First-principles data

Calculations on electron carriers in MgBe₂As₂ (P3̄m1) with r2SCAN with spin–orbit coupling (remark: The undoped crystal's own electrons and holes change the coefficient by 10 μV/K or more up to 10¹⁸ per cm³ at 900 K, and the second set's often at heavier doping and lower temperature too. Those values hang on the gap, and on giving electrons and holes the same relaxation time. r2SCAN usually makes a gap too narrow. HSE06 gives these bands a gap of 0.84 eV) yield a maximum power factor divided by relaxation time at 600 K with a Seebeck coefficient magnitude of at least 100 μV/K of 14 ×10¹⁰ W/(m K² s) and a maximum power factor divided by relaxation time at 900 K with a Seebeck coefficient magnitude of at least 100 μV/K of 27 ×10¹⁰ W/(m K² s).

Calculations on electrons in MgSb2Se4 (C2/m) with HSE06 with spin–orbit coupling yield a maximum power factor divided by relaxation time at 300 K with a Seebeck coefficient magnitude of at least 100 μV/K of 2.9 ×10¹⁰ W/(m K² s) and a maximum power factor divided by relaxation time at 600 K with a Seebeck coefficient magnitude of at least 100 μV/K of 13 ×10¹⁰ W/(m K² s).

Calculations on p-type transport in Sc₂S₃ (C2/c) with r2SCAN with spin–orbit coupling yield a maximum power factor divided by relaxation time at 300 K with a Seebeck coefficient magnitude of at least 100 μV/K of 7.1 ×10¹⁰ W/(m K² s).

With HSE06 with spin–orbit coupling, we obtain for electron carriers in Bi₃O₅ (P1̄) a maximum S²σ/τ at 300 K of 17 ×10¹⁰ W/(m K² s), a maximum S²σ/τ at 600 K of 33 ×10¹⁰ W/(m K² s) and a maximum S²σ/τ at 900 K of 40 ×10¹⁰ W/(m K² s).